Simulation summary

r2SCAN+U run on Y2MnHfO6 (P21/c) finished: nearest neighbours (Hf–O) = 2.06 Å, nearest neighbours (Mn–O) = 2.13 Å, nearest neighbours (Y–O) = 2.22 Å